crystal, space group, case, method, remark, result
CsCuCo₂Cl₈, R3̄, -, r2SCAN+U+rVV10, -, volume per atom 25 A^3/atom
K₃CaCr₂O₈H, C2/m, -, r2SCAN+U, -, E_f -2.1 eV per atom
CuAlF₆, R3̄, -, SOGGA11, -, highest spin moment of any atom 1.074 μB
CdZnS2, Pmc21, "N on S's site, site 2b at 0.5 0.35 0.85", r2SCAN with HSE06 band edges, -, "E_ZPL (electron capture, initial charge 0) 1.91 eV; lattice relaxation energy for electron capture by the 0 charge state 0.38 eV; avg. phonon energy (e⁻ capture at q = 0) 32 meV; lower limit on the Huang–Rhys factor for electron capture by a center of charge 0 11.9; classical NMP barrier (e⁻ capture, initial charge state 0) 1.51 eV; photoluminescence peak energy for radiative recombination of a conduction-band electron with the defect in charge state 0 1.52 eV"
LaCo₃Si₂, Imma, -, r2SCAN meta-GGA, -, volume per atom 14 A^3/atom
Rb4GeO4, P21/c, -, r2SCAN meta-GGA, -, energy above the hull (EAH) 0.0 meV atom⁻¹; energy of cohesion 3.79 eV per atom; density 4.24 g/cm³
FeSeS, Pmn2₁, -, r2SCAN with spin–orbit coupling, -, energy separation of the spin-split valence bands 1 meV; conduction band spin-splitting energy 21 meV; conduction band spin splitting parameter αc 0.18 eV Å
BaInCrF₆, P3m1, -, r2SCAN+U, -, paramagnetic Curie–Weiss temperature -0.69 K
CaAg₂SnSe₄, I4̄2m, -, PBEsol+D3, -, calculated smallest direct gap 0.629 eV
YAlGeO5, Pbam, holes, r2SCAN with spin–orbit coupling, "The holes are so heavy that they may hop rather than move in bands, which the calculation assumes", "S (300 K, doping 1e+18 cm⁻³) 781 uV/K; S (300 K, doping 1e+19 cm⁻³) 583 uV/K; S (300 K, doping 1e+20 cm⁻³) 385 uV/K; S (300 K, doping 1e+21 cm⁻³) 189 uV/K"
NbPd6Sb, P4/mmm, -, r2SCAN meta-GGA, -, R(450 nm) 55 %; R(550 nm) 60 %; R(633 nm) 59 %; R(650 nm) 59 %
ordered Ta₀.₅Nb₁.₅Ni, Amm2, (100) in-plane biaxial strain of -2.4%, r2SCAN meta-GGA, -, average DOS within approximately ±0.2 eV of the Fermi level 0.807 states/eV per atom; E_strained − E_unstrained 8.359 meV atom⁻¹; average in-plane stress (tensile positive) -3.113 GPa